Simulation summary

Ce2Sn5 in Cmmm; r2SCAN+rVV10 (remark: the magnetic order is undecided); magnetic moment: 0.00 μB per formula unit
Ti2Pu2O5S2 in I4/mmm, #139; r²SCAN; net magnetic moment: 10.00 μB per formula unit
Ni3Co3WTi in Pmm2, #25; DFT-LDA; net magnetic moment: 0.00 μB per formula unit
tetragonal TiMg2O4; PBE0; total magnetic moment per formula unit: 0.00 μB
Co5Se4I2 in P-3m1, #164; r2SCAN+rVV10; total magnetic moment: 0.00 μB per formula unit
AcB2Cl in I4/mmm, #139; r2SCAN+rVV10; total magnetic moment per formula unit: 0.00 μB
Ba2BiCoO6 in C2/m; r²SCAN; magnetic moment per formula unit: 0.00 μB
Co6ScAs4 in P-6m2, #187; GGA-PBE (remark: other calculations of this phase find no net moment); magnetic moment per formula unit: 1.42 μB